* BBaPd4 (Pnma, #62): DFT (r2SCAN) λep 0.18, share of the total EPC constant due to the three lowest-frequency phonon branches 11 %, critical temperature for superconductivity 0.00 K, superconducting critical temperature Tc (anisotropic calculation) 0.00 K, phonon-enhanced Sommerfeld coefficient 3.8 mJ/(K² mol of formula units), sum of the spin-up and spin-down DOS at the Fermi energy 0.23 per eV per atom
* Ca2Pt3Si (R-3m, #166): DFT (r2SCAN) λep 0.47, share of the total EPC constant due to the three lowest-frequency phonon branches 28 %, critical temperature for superconductivity 0.80 K, superconducting critical temperature Tc (anisotropic calculation) 1.2 K, McMillan Tc 0.95 K, Allen–Dynes Tc 0.97 K
* Co4FeMn3 (P4/mmm, #123): DFT (PBEsol) minority-spin electron-phonon coupling constant λ 0.11, transport e-ph coupling strength of minority-spin electrons 0.10
* NTiZr (Pmmn, #59): DFT (r2SCAN) λep 0.58, share of the total EPC constant due to the three lowest-frequency phonon branches 32 %, critical temperature for superconductivity 3.3 K, superconducting critical temperature Tc (anisotropic calculation) 3.9 K, McMillan Tc 3.7 K, Allen–Dynes Tc 3.8 K
* C2GaNb4 (R-3m, #166): DFT (r2SCAN) λep 0.46, share of the total EPC constant due to the three lowest-frequency phonon branches 27 %, critical temperature for superconductivity 0.91 K, superconducting critical temperature Tc (anisotropic calculation) 1.0 K, McMillan Tc 1.1 K, Allen–Dynes Tc 1.1 K
* half-Heusler MgNiSb: DFT (r2SCAN) λep 0.27, share of the total EPC constant due to the three lowest-frequency phonon branches 39 %, critical temperature for superconductivity 0.00 K, superconducting critical temperature Tc (anisotropic calculation) 0.00 K, phonon-enhanced Sommerfeld coefficient 4.3 mJ/(K² mol of formula units), sum of the spin-up and spin-down DOS at the Fermi energy 0.47 per eV per atom
* B4La2Rh5 (Fmmm, #69): DFT (r2SCAN) λep 0.35, share of the total EPC constant due to the three lowest-frequency phonon branches 17 %, critical temperature for superconductivity 0.00 K, superconducting critical temperature Tc (anisotropic calculation) 0.21 K, phonon-enhanced Sommerfeld coefficient 12 mJ/(K² mol of formula units), sum of the spin-up and spin-down DOS at the Fermi energy 0.35 per eV per atom
* Ni5Pt3 (P4/mmm, #123): DFT (PBEsol) minority-spin electron-phonon coupling constant λ 0.48, transport e-ph coupling strength of minority-spin electrons 0.56